We ran AM05 on Cd1 P4 Si2 Zn1 (space group I-4, No. 82) and found that its formation energy is -0.25 eV per atom. When Cr1 Mg2 N4 Sr1 (space group Pmn21, No. 31) (600 K) is calculated with DFT-r2SCAN, the frequency below which heat is carried in 100 nm grains (50%) is 71 cm-1 and the frequency below which heat is carried in 100 nm grains (90%) is 273 cm-1. When negative charge carriers (e⁻) in γ-PdCl2 is calculated with r2SCAN+SOC (remark: The undoped crystal's own electrons and holes change the coefficient by 10 μV/K or more up to 10¹⁹ per cm³ at 900 K, and the second set's often at heavier doping and lower temperature too. Those values hang on the gap, and on giving electrons and holes the same relaxation time. r2SCAN usually makes a gap too narrow. HSE06 gives these bands a gap of 2.08 eV), the Seebeck coefficient at 300 K (doping 1e+18 per cm³) is -516 μV/K, the Seebeck coefficient at 300 K (doping 1e+19 per cm³) is -320 μV/K, the Seebeck coefficient at 300 K (doping 1e+20 per cm³) is -143 μV/K and the Seebeck coefficient at 300 K (doping 1e+21 per cm³) is -45 μV/K. When Ga3 Pt2 Sr1 (space group P6/mmm, No. 191) is calculated with mBEEF, the density of states within about 0.2 eV of the Fermi level is 0.577 states/eV per atom. We ran DFT-r2SCAN on Au2 Fe1 Pd9 (space group P4/mmm, No. 123) and found that its field gradient Vzz (Fe) is -1.03 ×10²¹ V/m² and its field gradient's asymmetry (Fe) is 0.00. We ran DFT-HSE06 on CaGeF6 (space group Fm-3m) and found that its theoretical least direct gap is 8.82 eV and its theoretical band gap with spin-orbit coupling is 8.81 eV. When cubic BaZrO3 is calculated with RPBE, the elastic constant C33 is 266 GPa, the elastic constant C44 is 81.5 GPa and the elastic constant C66 is 81.5 GPa. We ran DFT-r2SCAN on the (10-1) surface of Mn3Al2Si3 (space group P-1) (ending in MnAl over Si) and found that its outer atoms move out from slab middle (Al) is 0.04 Å and its outer atoms move out from slab middle (Mn) is -0.23 Å. When H4 Rb2 Zn1 (space group Pnma, No. 62) is calculated with DFT-r2SCAN (remark: without LO-TO splitting), the highest zone-center phonon is 1559 cm⁻¹. We ran DFT-r2SCAN on Cu3 O7 Pb1 Ti2 (space group P63/mcm, No. 193) and found that its formation energy is -1.81 eV per atom. When Ag1 Cu7 Ge8 N8 O8 (space group Cm, No. 8) is calculated with r2SCANh, the volume is 13.3 Å³ per atom. We ran r2SCAN with HSE06 band edges on Si on Mg's site in forsterite (Mg2SiO4) (space group Pnma) (site 4c at 0.22 0.25 0.49) (remark: further charges may be stable) and found that its zero phonon line (hole capture at charge 0) is 4.78 eV, its relaxation energy (hole capture at charge 0) is 1.94 eV, its mean phonon energy (hole capture at charge 0) is 66 meV, its lower bound on the Huang Rhys factor (hole capture at charge 0) is 29.3, its classical barrier to nonradiative capture (hole capture at charge 0) is 1.04 eV and its emission peak if radiative (hole capture at charge 0) is 2.84 eV. When Fm-3m PbS(100) on I-42d CdSnAs2(100) is calculated with r2SCAN+rVV10 with HSE06 band edges, the valence offset (film less substrate) is 0.72 eV. When C3 Ga3 Sc2 W4 (space group C2/c, No. 15) is calculated with DFT-r2SCAN, the field gradient Vzz (Sc) is -1.06 ×10²¹ V/m², the field gradient's asymmetry (Sc) is 0.63, the quadrupole coupling size (Sc) is 5.63 MHz and the highest NQR line (Sc) is 1.16 MHz. When Hf1 In3 Sc2 (space group P4/mmm, No. 123) is calculated with DFT (LDA), the formation energy is -0.46 eV per atom. When C13H16N4PtS4 (space group P-1, No. 2) is calculated with r2SCAN+rVV10, the energy above hull is 233 meV/atom, the cohesive energy is 4.63 eV/atom, the density is 2.19 g/cm³ and the formation energy with spin-orbit coupling is -0.018 eV/atom. We ran r2SCAN+rVV10 with HSE06 band edges on the InVO4(010)/WSe2(0001) interface and found that its valence offset (film less substrate) is -4.19 eV and its conduction offset (film less substrate) is -0.96 eV. When MgFeSiO4 (space group Pnma) is calculated with r2SCAN+U shifted to the HSE06 gap, the refractive index at 589 nm (along a) is 1.74, the refractive index at 589 nm (along b) is 1.77 and the refractive index at 589 nm (along c) is 1.78. We ran PBEsol+D3 on La2AuSi (space group Pmmm) and found that its formation energy is -0.69 eV per atom. We ran DFT-HSE06 on Hf4 N6 Sr1 (space group Cmcm, No. 63) and found that its theoretical least direct gap is 1.35 eV. When Cs2KCeF6 (space group Fm-3m) is calculated with r2SCAN+U, the gap slope with pressure is 50.5 meV/GPa, the theoretical gap slope with log volume is -1.59 eV, the theoretical least direct gap slope with log volume is -1.60 eV, the log moment slope with log volume is -0.01 and the hydrostatic bulk modulus is 31.6 GPa. We ran DFT-HSE06 on Ba6Bi2P (space group P21/c) and found that its theoretical band gap is 0.00 eV. We ran r2SCAN+rVV10 on P2 Pd1 Rb2 (space group Cmcm, No. 63) and found that its rms displacement along one axis at 298 K (Rb) is 0.156 Å, its rms displacement along one axis at 298 K (Pd) is 0.122 Å and its rms displacement along one axis at 298 K (P) is 0.132 Å. We ran DFT-r2SCAN on CsNa3P4O12·4H2O (space group Imm2) and found that its shear modulus is 18.3 GPa, its Young's modulus is 45.7 GPa, its Poisson ratio is 0.25, its density is 2.53 g/cm³, its hydrostatic bulk modulus is 29.4 GPa and its universal anisotropy index is 0.35. We ran r2SCAN+rVV10 on Ag1 As1 In2 Te2 (0 0 1) (space group I-4m2, No. 119) (outermost layer a half-occupied layer of Ag, subsurface Te) and found that its surface energy is 0.32 J/m². We ran DFT-PBEsol on Ag2 K1 Sb1 Se4 (space group I-42m, No. 121) ((100)-plane biaxial strain: +1%, cell clamped out of plane) (remark: without LO-TO splitting) and found that its highest zone-center phonon is 236 cm⁻¹. We ran DFT-PBEsol on SrNi2Ga2 (space group Fddd) and found that its lowest optical phonon at the zone centre (negative if imaginary) is 50.84 cm⁻¹. We ran r2SCAN+rVV10 on K2 Pd3 Se4 (space group Fddd, No. 70) and found that its electrons per atom (filled shells, K 3p) is 6.0, its band centre from the valence band top (filled shells, K 3p) is -14.29 eV, its electrons per atom (filled shells, Pd 4d) is 9.0, its band centre from the valence band top (filled shells, Pd 4d) is -2.69 eV, its electrons per atom (filled shells, Se 4p) is 4.6 and its band centre from the valence band top (filled shells, Se 4p) is -2.97 eV. When chalcopyrite ZnSnN2 is calculated with r2SCAN+SOC (remark: The undoped crystal's own electrons and holes change the coefficient by 10 μV/K or more up to 10¹⁹ per cm³ at 600 K and up to 10²⁰ at 900 K, and the second set's often at heavier doping and lower temperature too. Those values, of which some even have their sign reversed, hang on the gap, and on giving electrons and holes the same relaxation time. r2SCAN usually makes a gap too narrow. HSE06 gives these bands a gap of 1.18 eV), the undoped conductivity over relaxation time (300 K) is 0.0015 ×10¹⁸ per Ω m s, the undoped conductivity over relaxation time (600 K) is 0.16 ×10¹⁸ per Ω m s and the undoped conductivity over relaxation time (900 K) is 0.84 ×10¹⁸ per Ω m s. We ran r2SCAN+rVV10 on Er1 Se2 Tl1 (space group R-3m, No. 166) (600 K) and found that its lattice thermal conductivity is 0.74 W/(m K), its isotopically pure lattice thermal conductivity is 0.75 W/(m K), its lattice thermal conductivity in 100 nm grains is 0.64 W/(m K), its lattice thermal diffusivity is 0.50 mm²/s, its isochoric heat capacity is 1.48 MJ/(m³ K) and its heat capacity weighted anharmonic linewidth percent of frequency is 6.8. We ran MACE-MPA-0 (machine-learned potential) on BaFe2C2 (space group I4/mmm) (-1.5% biaxial strain in the (001) plane) (remark: without LO-TO splitting) and found that its highest zone-center phonon is 561 cm⁻¹. When melt-quenched amorphous Ge21Se79 is calculated with r2SCAN+rVV10 (remark: a learned potential made the glass), the density is 4.176 g/cm³, the Young's modulus is 13.738 GPa, the mean coordination is 2.417, the mean bond length is 2.375 Å and the formation energy is -0.104 eV/atom.